Q: What does rMS-RPBEl give for CsKSeS in P3m1, no. 156?
A: The electron effective mass m* is 0.51 m₀.

Q: What does DFT-HSE06 give for an Al substitutional on Sn in Cd2SnSiAs4 in I-4, no. 82?
A: The acceptor level (-1/0) above E_v is 0.02 eV and the acceptor level (-1/0) below E_c is 0.90 eV.

Task: estimate the rVV10 result for BiInSb2S6 in Cm (at 4 GPa).
Answer: minimum optical phonon frequency ω_min at the Γ point (imaginary modes negative) 55.53 1/cm

Q: What does r²SCAN+SOC give for a neutral Mo vacancy defect in Mo2Si3C5 in Cm, no. 8 (30-atom cell, from the pure elements) (remark: doubtful: it includes the strain energy of another functional's geometry)?
A: The E_f is 2.27 eV.

Q: What does WC give for In2Se in Pnnm, no. 58 (remark: doubtful: it includes the strain energy of another functional's geometry)?
A: The heat of formation is -0.26 eV per atom.

Q: What does r²SCAN+rVV10 give for C7H4N2O2Se in P21, no. 4?
A: The E_hull is 512 meV atom⁻¹, the E_coh per atom is 5.00 eV per atom and the ρ is 2.03 g/cm^3.

Task: estimate the DFT-r2SCAN result for CoRu4Ir4 in I4/mmm.
Answer: n(Co 3d) per atom summed over filled states 7.7, cobalt 3d band centre (filled states only, Fermi level at zero) -2.34 eV, n(Ru 4d) per atom summed over filled states 7.2, ruthenium 4d band centre (filled states only, Fermi level at zero) -3.35 eV, n(Ir 5d) per atom summed over filled states 7.8 and iridium 5d band centre (filled states only, Fermi level at zero) -3.87 eV

Task: estimate the r²SCAN with spin–orbit coupling result for Cu2InGaSe4 in I-4, no. 82 (remark: The undoped crystal's own electrons and holes change the coefficient by 10 μV/K or more up to 10¹⁹ per cm³ at 600 K and up to 10²⁰ at 900 K, and the second set's often at heavier doping and lower temperature too. Those values, of which some even have their sign reversed, hang on the gap, and on giving electrons and holes the same relaxation time. r2SCAN usually makes a gap too narrow. HSE06 gives these bands a gap of 1.03 eV).
Answer: S (undoped, 300 K) -382 μV/K, S (undoped, 600 K) -182 μV/K and S (undoped, 900 K) -123 μV/K

Task: estimate the DFT-r2SCAN result for SbO2F in Cc, no. 9.
Answer: highest polar longitudinal optical phonon frequency 919 1/cm

Q: What does DFT-r2SCAN give for CuMg2GaSe4 in I-42m (remark: without LO-TO splitting)?
A: The top zone-centre optical mode is 304 1/cm.

Task: estimate the r²SCAN+rVV10 result for P-6m2 TaN(10-10) on I4/mmm Sr2TiO4(001).
Answer: shortest nearest-neighbour distance across the interface 2.82 Å and dipole potential step across the interface 1.35 eV

Task: estimate the DFT-r2SCAN result for MnRhNiAl in Pmmm, no. 47.
Answer: total magnetic moment per atom 1.20 Bohr magnetons per atom